Task: estimate the DFT (r2SCAN) result for Ba$_3$Cu$_2$Cd$_4$Ge$_6$ in I4/mmm.
Answer: formation energy -0.40 eV per atom

Q: What does DFT (r2SCAN) give for sodium yttrium sulfide in C2/m?
A: The formation energy is -2.13 eV per atom.

Task: estimate the DFT (r2SCAN) result for ordered Na$_{0.5}$Li$_{0.5}$ScO$_2$ in R-3m.
Answer: formation energy -3.16 eV per atom

Q: What does r2SCAN+U+rVV10 give for NbVBr$_2$Cl$_2$ in P-1?
A: The formation energy is -1.21 eV per atom.

Q: What does r2SCAN+rVV10 give for Na3ScBr6 in C2?
A: The formation energy is -1.86 eV per atom.

Q: What does DFT (r2SCAN) give for CsCdI3 in Pnma?
A: The formation energy is -1.14 eV per atom.

Q: What does DFT (r2SCAN) give for Zn$_4$B$_6$O$_{13}$ in I-43m?
A: The formation energy is -2.31 eV per atom.

Q: What does DFT (r2SCAN) give for Pd$_2$Ga$_3$ in P-3m1?
A: The formation energy is -0.54 eV per atom.

Q: What does r2SCAN+rVV10 give for TaS$_4$I in P2/m?
A: The formation energy is -0.59 eV per atom.

Task: estimate the DFT-PBE result for TmCo2ScO6 in Pmn21, #31.
Answer: formation energy -2.28 eV per atom

Q: What does r2SCAN+rVV10 give for manganese trichloride in R3?
A: The formation energy is -1.39 eV per atom.

Task: estimate the r2SCAN+D4 result for silver(I) sulfide in I4$_1$/amd.
Answer: formation energy -0.10 eV per atom
Experimentally, Ag2S (β, acanthite, P21/c) has a formation enthalpy of -7.6 kcal/mol.